DFT results

Q: What does PBEsol+DMFT give for Ni$_{2}$SnSb (P$\bar{6}$m2, no. 187) ((0001) in-plane biaxial strain of +2.4%, no out-of-plane cell relaxation)?
A: The γ$_{el}$ is 6.576 mJ/(mol K²).

Task: estimate the PBEsol+DMFT result for Hf4NiGaN2 (P-6m2) (on the lattice of Hf4ZnGaN2).
Answer: γ$_{el}$ 12.280 mJ/(mol K²)

Task: estimate the PBEsol+DMFT result for Cu$_{2}$AuGaSe$_{2}$S$_{2}$ (Fmm2, no. 42) (1:1 superlattice).
Answer: γ$_{el}$ 15.624 mJ/(mol K²)

Q: What does DFT-r2SCAN give for NiRuGe (Cm, no. 8)?
A: The formation energy relative to the convex hull is 88 meV atom⁻¹, the cohesion energy is 5.08 eV atom⁻¹, the DOS(E$_{F}$) is 0.65 per eV per atom, the bare Sommerfeld coefficient is 4.59 mJ/(mol K²) and the theoretical density is 10.08 g/cm^3.

Task: estimate the DFT-r2SCAN result for CaYPd6 (P-6m2).
Answer: formation energy relative to the convex hull 54 meV atom⁻¹, cohesion energy 4.52 eV atom⁻¹, DOS(E$_{F}$) 0.45 per eV per atom, bare Sommerfeld coefficient 8.48 mJ/(mol K²) and theoretical density 9.21 g/cm^3

Task: estimate the DFT-r2SCAN result for SrCaCu$_{10}$ (Pmmm, no. 47).
Answer: formation energy relative to the convex hull 0.0 meV atom⁻¹, cohesion energy 3.65 eV atom⁻¹, DOS(E$_{F}$) 0.39 per eV per atom, bare Sommerfeld coefficient 10.9 mJ/(mol K²) and theoretical density 6.95 g/cm^3

Task: estimate the PBEsol+DMFT result for Ta$_{5}$NbCN$_{2}$ (P3m1, no. 156).
Answer: γ$_{el}$ 9.549 mJ/(mol K²)

Q: What does DFT-r2SCAN give for CaSc4In5 (P4/mmm)?
A: The formation energy relative to the convex hull is 45 meV atom⁻¹, the cohesion energy is 3.54 eV atom⁻¹, the DOS(E$_{F}$) is 0.58 per eV per atom, the bare Sommerfeld coefficient is 13.7 mJ/(mol K²) and the theoretical density is 5.63 g/cm^3.

Task: estimate the r²SCAN+rVV10 result for amorphous Al78B10Li7Si5 oxide (remark: a learned potential made the glass).
Answer: vibrational entropy (300 K) 1.58 k_B per atom and phonon zero-point energy 95.3 meV atom⁻¹

Q: What does r²SCAN+rVV10 give for MgAl$_{2}$Se$_{2}$S$_{2}$ (R$\bar{3}$m, no. 166)?
A: The phonon entropy S$_{ph}$(50 K) is 15.4 J/(mol K), the phonon entropy S$_{ph}$(100 K) is 55.3 J/(mol K), the phonon entropy S$_{ph}$(200 K) is 131.6 J/(mol K), the phonon entropy S$_{ph}$(298 K) is 189.0 J/(mol K), the phonon entropy S$_{ph}$(600 K) is 303.1 J/(mol K) and the phonon entropy S$_{ph}$(1000 K) is 390.6 J/(mol K).

Task: estimate the DFT-r2SCAN result for ZrIr4Si2 (Pnma).
Answer: formation energy relative to the convex hull 22 meV atom⁻¹, cohesion energy 7.09 eV atom⁻¹, DOS(E$_{F}$) 0.47 per eV per atom, bare Sommerfeld coefficient 7.70 mJ/(mol K²), theoretical density 14.95 g/cm^3 and heat of formation with spin-orbit effects included -0.847 eV atom⁻¹

Task: estimate the DFT-r2SCAN result for MgTe$_{2}$O$_{5}$ (Pbcn, no. 60).
Answer: phonon entropy S$_{ph}$(50 K) 15.2 J/(mol K), phonon entropy S$_{ph}$(100 K) 49.6 J/(mol K), phonon entropy S$_{ph}$(200 K) 119.2 J/(mol K), phonon entropy S$_{ph}$(298 K) 176.0 J/(mol K), phonon entropy S$_{ph}$(600 K) 296.8 J/(mol K) and phonon entropy S$_{ph}$(1000 K) 393.6 J/(mol K)